At the DFT-r2SCAN level, Ca2(SO4)2·H2O (space group C2) shows a formation energy of -2.11 eV per atom. According to r2SCAN+rVV10 with HSE06 band edges, a Dy substitutional on Ca in Ca₃AsCl₃ (space group Pm3̄m) (remark: further charges may be stable) has a unpaired electrons outside 4f shells (charge +1) of 0.00 and a unpaired electrons outside 4f shells (charge 0) of 1. At the DFT-PBEsol level, InAlB₂P₄ (space group Pmm2) (at 10 GPa) (remark: without LO-TO splitting) shows a highest zone-center phonon of 693 cm⁻¹. According to r2SCAN+rVV10 with HSE06 band edges, F-43m ZnS(110) on C2/c Nb2O5(100) has a valence offset (film less substrate) of 2.21 eV and a conduction offset (film less substrate) of 1.51 eV. According to DFT-r2SCAN, Sr₂AgGe₂ (space group C2/m) has a bulk modulus of 42 GPa. At the DFT-r2SCAN level, an In substitutional on Zr in dizirconium silicide (space group I4/mcm) (1 in 16) shows a density of states within about 0.4 eV of the Fermi level of 0.566 states/eV per atom. At the r2SCAN + spin-orbit coupling level, hole transport in zinc fluorotitanate (space group R3̄) shows a Seebeck coefficient at 900 K (doping 1e+18 per cm³) of 889 μV/K, a Seebeck coefficient at 900 K (doping 1e+19 per cm³) of 690 μV/K, a Seebeck coefficient at 900 K (doping 1e+20 per cm³) of 492 μV/K and a Seebeck coefficient at 900 K (doping 1e+21 per cm³) of 294 μV/K. At the r2SCAN+U level, CsTl₂PuBr₆ (space group P2₁/c) shows an other spins edge below the valence band top of 0.58 eV and an other spins edge above the conduction band bottom of 1.61 eV. According to r2SCAN+rVV10 with HSE06 band edges, the Y(0001)–ScN(001) (rock salt type) interface has an electron barrier of -0.49 eV. According to DFT-r2SCAN, La₄InGe₂ (space group I4̄2d) has a field gradient Vzz (La) of -9.35 ×10²¹ V/m², a field gradient's asymmetry (La) of 0.42, a quadrupole coupling size (La) of 46.6 MHz, a highest NQR line (La) of 9.80 MHz, a field gradient Vzz (In) of -2.90 ×10²¹ V/m² and a field gradient's asymmetry (In) of 0.00. According to DFT-r2SCAN, Cu₆TiMoSe₈ (space group P4̄2m) has a rms displacement along one axis at 0 K (Cu) of 0.050 Å, a rms displacement along one axis at 0 K (Ti) of 0.041 Å, a rms displacement along one axis at 0 K (Mo) of 0.034 Å and a rms displacement along one axis at 0 K (Se) of 0.043 Å. At the DFT-r2SCAN level, KAgSiF₆ (space group P312) shows a lowest optical phonon at the zone centre (negative if imaginary) of -34.78 cm⁻¹, a mean electronic relative permittivity of 1.940, a long-wavelength refractive index (mean over directions) of 1.393 and a birefringence (extraordinary less ordinary index) of -0.046. According to r2SCAN+rVV10, P4/mmm NbIr(100) on Im-3m Nb(110) has a work of separation of 5.17 J/m², a shortest distance across of 2.59 Å and a contact potential of -0.168 eV. According to r2SCAN+U, CaMnRuO6 (space group P312) has a mean phonon frequency (Ca) of 186 cm-1, a mean phonon frequency (Mn) of 295 cm-1, a mean phonon frequency (Ru) of 241 cm-1 and a mean phonon frequency (O) of 427 cm-1. According to PBEsol+DMFT at 600 K with a fixed double counting, CrRu₆Ga₄Al (space group Immm) (double counting: fixed, kelvin: 600) has a magnetic ions' share of the states at the poorer edge of the gap by DMFT, taken as 0 if there is no gap or a wide band sets it of 0.00 %. According to DFT-HSE06, a Sc substitutional on Zr paired with a Ti substitutional on Zr in monoclinic zirconium(IV) oxide (space group P2₁/c) has a binding energy (positive if they attract) (Fermi level at mid-gap) of 0.10 eV, a binding energy (positive if they attract) (Fermi level at the conduction band's bottom) of -0.26 eV and a binding energy (positive if they attract) (between neutral defects) of 0.08 eV. At the SevenNet-l3i5 (machine-learned potential) level, VIrRhCo (space group Pmmm) shows a bulk modulus of 244 GPa. According to DFT-r2SCAN, NbW7 (space group P4/mmm) (+1.2% uniaxial strain along [110]) has a volume of 16.2 Å³ per atom. According to r2SCAN+rVV10, GeSb₂Te₄(0001) (R3̄m) deposited on Ag₂O₃(110) (Fdd2) has a work of separation of 1.97 J/m², a shortest distance across of 1.85 Å and an interface dipole of -1.95 eV. At the DFT-r2SCAN level, Sc₈IrCu₂ (space group C2/m) shows a volume of 20.2 Å³ per atom. At the DFT-HSE06 level, Te in place of Si at the interface of GaP on Si(001) (1.69×10¹⁴ per cm²) shows a segregation energy (from the interior of Si) of -0.25 eV. At the DFT-r2SCAN level, CaAu₄Ga₂Sn (space group R3̄m) shows a resistivity times mean free path along worst axis of 57.4 ×10⁻¹⁶ Ω m². According to DFT-r2SCAN, NbWMo (space group Fmm2) has a reflectance (450 nm) of 59 %, a reflectance (550 nm) of 57 %, a reflectance (633 nm) of 61 % and a reflectance (650 nm) of 61 %. According to r2SCAN+rVV10 with HSE06 band edges, Gd₂Sn₂O₇(110) (Fd3̄m) with an Ag(111) (Fm3̄m) overlayer (remark: this method failed a lab check: a barrier's change between two metals on one substrate; 4f levels left out) has an electron barrier of 1.74 eV and a hole barrier of 2.81 eV.